Simulation summary

* sodium iron ruthenium oxide Na2FeRuO4 (space group No. 10): r2SCAN+U unit cell volume (8 atoms) 85.12 Å³
* lithium gold sulfide Li3AuS2 (space group No. 72): HSEsol unit cell volume 399.1 Å³, number of atoms in the cell 24, volume per atom 16.63 Å³
* SnPb2MgSe3S (space group No. 6): MACE-MPA-0 (machine-learned potential) unit cell volume 215.5 Å³, number of atoms in the cell 8, volume per atom 26.94 Å³
* Ba3WO6 (space group R-3): PET-MAD-S 1.6+D3(BJ) (machine-learned potential) unit cell volume (hexagonal axes) 1094 Å³, number of formula units Z 6, volume per atom 18.23 Å³
* Sc2PBi (space group No. 166): r2SCAN+SOC unit cell volume (hexagonal axes, Z = 3) 270.0 Å³
* PrSiB3 (space group No. 65): DFT-PBE unit cell volume 264.8 Å³, number of formula units Z 4, volume per atom 13.24 Å³
* OsGa2Ge (space group P42/mnm): DFT-r2SCAN unit cell volume 286.2 Å³, number of formula units Z 4
* ordered Mo0.75W0.25O2 (space group No. 10): DFT-PBEsol unit cell volume (12 atoms) 130.5 Å³
* sodium thallium scandium fluoride NaTl2ScF6 (space group No. 225): DFT-r2SCAN unit cell volume (Z = 4) 630.4 Å³
* Mg3Pb2 (space group R-3c): DFT-r2SCAN unit cell volume (hexagonal axes, 30 atoms) 798.3 Å³
* Sn8Co4Rh4SrBa3 (space group No. 107): r2SCAN+rVV10 unit cell volume 868.8 Å³, number of atoms in the cell 40
* B2 GaCo: DFT-HSE06 unit cell volume 22.90 Å³, number of formula units Z 1
* cesium zinc bromide CsZnBr3 (space group No. 194): PET-OMat-S (machine-learned potential) unit cell volume 342.8 Å³, number of formula units Z 2
* tin titanium oxide SnTiO4 (space group No. 65): DFT-PBE unit cell volume 139.8 Å³, number of atoms in the cell 12
* Pd2IrTe6 (space group C2/m): r2SCAN+rVV10 unit cell volume 481.7 Å³, number of formula units Z 2
* calcium titanium iron oxide Ca2TiFeO6 (space group No. 123): DFT-PBEsol unit cell volume (Z = 1) 106.9 Å³, volume per atom 10.69 Å³